Formula  Symmetry  Functional  Unit cell volume [Å³]  Number of formula units Z  Volume per atom [Å³]
FeB-type HfSi  Pnma, #62  DFT-PBE  137.2  4  17.15